Computed values

formula & symmetry & system & method & remark & result \\
\hline
Mo$_{2}$O$_{4}$(P$_{2}$O$_{7}$) & Pnma, No. 62 & antimony-for-molybdenum substitution, Wyck. 4c, x/a = -0.0, y/b = 0.25, z/c = 0.22 & r2SCAN with HSE06 band edges & - & ZPL position for hole capture by a center of charge -1 2.77 eV; relaxation energy for hole capture in charge state -1 1.16 eV; mean phonon energy E$_{ph}$ for capture of a hole by the -1 charge state 73 meV; S (Huang–Rhys, lower bound) for h⁺ capture at q = -1 15.9; classical activation energy for non-radiative capture of a hole by the defect with charge -1 0.55 eV; luminescence peak if a centre of charge -1 captures a hole radiatively 1.61 eV \\
GeAt4O12 & P-1 & interstitial At & r2SCAN with HSE06 band edges & - & ZPL position for hole capture by a center of charge +1 1.84 eV; relaxation energy for hole capture in charge state +1 0.66 eV; mean phonon energy E$_{ph}$ for capture of a hole by the +1 charge state 53 meV; classical activation energy for non-radiative capture of a hole by the defect with charge +1 0.52 eV; luminescence peak if a centre of charge +1 captures a hole radiatively 1.18 eV; FWHM at 300 K of the luminescence from hole capture by a centre of charge +1 0.50 eV \\
orthorhombic cordierite Mg$_{2}$Al$_{4}$Si$_{5}$O$_{18}$ & - & beryllium-for-aluminum substitution, Wyckoff site 8k, x = 0.25, y = 0.25, z = 0.25 & r2SCAN with HSE06 band edges & further charges may be stable & 0–0 transition energy for electron capture starting from charge state 0 4.47 eV; Franck-Condon shift d$_{FC}$ for capture of an electron by a center of charge 0 1.47 eV; mean phonon energy E$_{ph}$ for capture of an electron by the 0 charge state 89 meV; lower bound on the HR factor for electron capture at charge 0 16.5; classical barrier for nonradiative electron capture in the 0 charge state 1.53 eV; emission peak energy for radiative electron capture in charge state 0 3.00 eV \\
baddeleyite-type TiO2 & P21/c & Si on Ti's site & r2SCAN with HSE06 band edges & - & 0–0 transition energy for electron capture starting from charge state +1 3.07 eV; Franck-Condon shift d$_{FC}$ for capture of an electron by a center of charge +1 0.68 eV; mean phonon energy E$_{ph}$ for capture of an electron by the +1 charge state 68 meV; lower bound on the HR factor for electron capture at charge +1 10.0; classical barrier for nonradiative electron capture in the +1 charge state 2.10 eV; emission peak energy for radiative electron capture in charge state +1 2.39 eV \\
tetragonal As$_{2}$O$_{5}$ & - & molybdenum-for-arsenic substitution, Wyckoff position 4a (0.1, 0.1, 0) & r2SCAN with HSE06 band edges & - & ZPL position for hole capture by a center of charge 0 2.66 eV; relaxation energy for hole capture in charge state 0 0.85 eV; mean phonon energy E$_{ph}$ for capture of a hole by the 0 charge state 93 meV; S (Huang–Rhys, lower bound) for h⁺ capture at q = 0 9.2; classical activation energy for non-radiative capture of a hole by the defect with charge 0 0.96 eV; luminescence peak if a centre of charge 0 captures a hole radiatively 1.81 eV \\
rutile SnO$_{2}$ & - & nitrogen-for-oxygen substitution & r2SCAN with HSE06 band edges & further charges may be stable & ZPL position for hole capture by a center of charge -1 2.54 eV; relaxation energy for hole capture in charge state -1 0.90 eV; mean phonon energy E$_{ph}$ for capture of a hole by the -1 charge state 54 meV; S (Huang–Rhys, lower bound) for h⁺ capture at q = -1 16.7; classical activation energy for non-radiative capture of a hole by the defect with charge -1 0.75 eV; luminescence peak if a centre of charge -1 captures a hole radiatively 1.64 eV \\
CdSnF$_{6}$ & R$\bar{3}$, No. 148 & antimony-for-tin substitution & r2SCAN with HSE06 band edges & - & ZPL position for hole capture by a center of charge 0 5.15 eV; relaxation energy for hole capture in charge state 0 1.74 eV; mean phonon energy E$_{ph}$ for capture of a hole by the 0 charge state 63 meV; S (Huang–Rhys, lower bound) for h⁺ capture at q = 0 27.7; classical activation energy for non-radiative capture of a hole by the defect with charge 0 1.67 eV; luminescence peak if a centre of charge 0 captures a hole radiatively 3.41 eV \\
trigonal Se & P3121 & Cl on Se's site & r2SCAN+rVV10 with HSE06 band edges & - & ZPL position for hole capture by a center of charge -1 0.85 eV \\